A vacancy–vacancy defect pair (VZn–VZn) in monoclinic InGaZnO₄ (space group P2/m, no. 10) (an ordered alloy) was studied in PBE0 (remark: v_Zn–v_Zn(-4) may not be converged; v_Zn–v_Zn can rearrange into a lower defect), where its (-3/-4) defect level above the top of the valence band equals 2.64 eV.
Sm on Ba's site in Ba3(BO3)As (space group P63/mmc) (site 2b at 0 0 0.25) was studied in r2SCAN with HSE06 band edges (remark: further charges may be stable; 4f levels left out), where its (+1/0) defect level above the top of the valence band equals 2.23 eV and its (+1/0) defect level below the bottom of the conduction band equals 0.06 eV.
Cl at the O position (ClO) in α-BiAsO₄ (site 4e at 0.16 0.5 0.24) was studied in DFT-HSE06, where its (+1/-1) defect level above the top of the valence band equals 3.24 eV and its (+1/-1) defect level below the bottom of the conduction band equals 1.58 eV.
A vacancy on the O sublattice (VO) in orthorhombic YBiO₃ (space group Pnma, no. 62) (site 8d at 0.18 0.57 0.66) was studied in DD-RSH-CAM (remark: further charges may be stable), where its (+2/0) defect level above the top of the valence band equals 2.53 eV and its (+2/0) defect level below the bottom of the conduction band equals 2.00 eV.
Sn at the In position (SnIn) in monoclinic BiInS₃ (space group P2₁/m, no. 11) was studied in r2SCAN+rVV10 with HSE06 band edges (remark: further charges may be stable), where its (+1/-1) defect level above the top of the valence band equals 1.46 eV and its (+1/-1) defect level below the bottom of the conduction band equals 0.51 eV.
Within DD-RSH-CAM, interstitial H (Hᵢ) in rhombohedral BaMg₃(CO₃)₄ (space group R32, no. 155) is found to have a (+1/-1) defect level above the top of the valence band of 5.64 eV and a (+1/-1) defect level below the bottom of the conduction band of 4.17 eV.
Within r2SCAN+rVV10 with HSE06 band edges, F at the Te position (FTe) in rock-salt PbTe (space group Fm3̄m, no. 225) is found to have a (+1/-1) defect level above the top of the valence band of 0.88 eV and a (+1/-1) defect level below the bottom of the conduction band of 0.27 eV.
Interstitial S (Sᵢ) in rhombohedral RbYS₂ (space group R3̄m, no. 166) was studied in DFT-HSE06, where its (+2/0) defect level above the top of the valence band equals 0.47 eV, its (+2/0) defect level below the bottom of the conduction band equals 2.79 eV, its (0/-2) defect level above the top of the valence band equals 3.13 eV and its (0/-2) defect level below the bottom of the conduction band equals 0.14 eV.
S at the O position (SO) in monoclinic Pb(OH)Cl (space group C2/m, no. 12) was studied in DFT-HSE06, where its (+2/0) defect level above the top of the valence band equals 0.77 eV, its (+2/0) defect level below the bottom of the conduction band equals 3.01 eV, its (0/-2) defect level above the top of the valence band equals 3.49 eV and its (0/-2) defect level below the bottom of the conduction band equals 0.30 eV.
Within DFT-HSE06, Ga at the Al position (GaAl) in amorphous aluminum-hafnium-oxygen (25 at.% Al, 12.5 at.% Hf and 62.5 at.% O) (mean over sites) (remark: this method failed its lab check; a learned potential made the glass; the carrier often lies away from the defect) is found to have a (+1/0) defect level above the top of the valence band of 0.76 eV and a (+1/0) defect level below the bottom of the conduction band of 4.97 eV.
Within PBE0, a C–F defect pair (CO–FO) in monoclinic ZrO₂ (remark: C_O–F_O(+7) may not be converged) is found to have a (+7/+5) defect level above the top of the valence band of 2.59 eV.
Within DD-RSH-CAM, interstitial Al in calcium ferrite-type MgAl2O4 (space group Pnma) (remark: further charges may be stable) is found to have a (+3/+2) defect level above the top of the valence band of 5.97 eV, a (+3/+2) defect level below the bottom of the conduction band of 3.11 eV, a (+2/+1) defect level above the top of the valence band of 6.95 eV, a (+2/+1) defect level below the bottom of the conduction band of 2.12 eV, a (+1/0) defect level above the top of the valence band of 9.05 eV and a (+1/0) defect level below the bottom of the conduction band of 0.03 eV.
A vacancy on the O sublattice (VO) in monoclinic AlTaO₄ (space group C2/m, no. 12) (site 4i at 0.14 0 0.03) was studied in r2SCAN with HSE06 band edges (remark: further charges may be stable), where its (+2/+1) defect level above the top of the valence band equals 3.87 eV, its (+2/+1) defect level below the bottom of the conduction band equals 1.88 eV, its (+1/0) defect level above the top of the valence band equals 4.20 eV, its (+1/0) defect level below the bottom of the conduction band equals 1.54 eV, its (0/-1) defect level above the top of the valence band equals 5.10 eV and its (0/-1) defect level below the bottom of the conduction band equals 0.65 eV.
Within DD-RSH-CAM, Sn on In's site in In2SnO5 (space group Cmcm) is found to have a (+1/0) defect level above the top of the valence band of 4.22 eV and a (+1/0) defect level below the bottom of the conduction band of 0.03 eV.
Within DFT-HSE06, O at the N position (ON) in β-Si₃N₄ (remark: the host may rearrange around O_N(-1)) is found to have a (+1/-1) defect level above the top of the valence band of 3.95 eV and a (+1/-1) defect level below the bottom of the conduction band of 1.83 eV.
Within r2SCAN with HSE06 band edges, a vacancy on the Zn sublattice (VZn) in trigonal Sr₂Zn₂O₂SeS (space group P3m1, no. 156) (site 1c at 2/3 1/3 0.26) is found to have a (+2/0) defect level above the top of the valence band of 0.48 eV, a (+2/0) defect level below the bottom of the conduction band of 2.62 eV, a (-1/-2) defect level above the top of the valence band of 1.59 eV and a (-1/-2) defect level below the bottom of the conduction band of 1.51 eV.
A vacancy on the Cu sublattice (VCu) in orthorhombic NaCuZrS₃ (space group Cmcm, no. 63) was studied in r2SCAN with HSE06 band edges, where its (0/-1) defect level above the top of the valence band equals 0.01 eV and its (0/-1) defect level below the bottom of the conduction band equals 1.40 eV.
Mg at the Ga position (MgGa) in triclinic ordered In₀.₅Ga₁.₅O₃ (space group P1̄, no. 2) (site 2i at 0.42 0.69 0.82) was studied in r2SCAN with HSE06 band edges, where its (0/-1) defect level above the top of the valence band equals 1.30 eV and its (0/-1) defect level below the bottom of the conduction band equals 2.46 eV.
Within DFT-r2SCAN, Al at the Y position (AlY) in cubic Y₂O₃ (space group Ia3̄, no. 206) is found to have a (+2/+1) defect level above the top of the valence band of -0.03 eV, a (+1/0) defect level above the top of the valence band of 0.23 eV and a (0/-1) defect level above the top of the valence band of 4.52 eV.
Li on Sr's site in Sr6ZrO8 (space group Fm-3m) was studied in r2SCAN with HSE06 band edges, where its (0/-1) defect level above the top of the valence band equals 1.17 eV and its (0/-1) defect level below the bottom of the conduction band equals 4.13 eV.
An As–O defect pair (As_Si–Oᵢ) in alpha-quartz SiO₂ was studied in DFT-HSE06 (remark: the host may rearrange around As_Si–O_i(-3); As_Si–O_i(-3) may not be converged), where its (-1/-3) defect level above the top of the valence band equals 6.69 eV and its (-1/-3) defect level below the bottom of the conduction band equals 1.09 eV.
O vacancy in AgMoO2(PO4) (space group P21/c) (site 4e at 0.04 0.16 0.76) was studied in DD-RSH-CAM, where its (+2/+1) defect level above the top of the valence band equals 1.90 eV and its (+2/+1) defect level below the bottom of the conduction band equals 2.92 eV.
A vacancy on the La sublattice (VLa) in orthorhombic Sr₂LaGaO₅ (space group Fmmm, no. 69) was studied in r2SCAN with HSE06 band edges, where its (+1/0) defect level above the top of the valence band equals 0.05 eV and its (+1/0) defect level below the bottom of the conduction band equals 4.94 eV.
Within r2SCAN with HSE06 band edges, interstitial H (Hᵢ) in rhombohedral ordered Mg₀.₅Cd₀.₅O (space group R3m, no. 160) is found to have a (+1/0) defect level above the top of the valence band of 2.12 eV and a (+1/0) defect level below the bottom of the conduction band of 0.06 eV.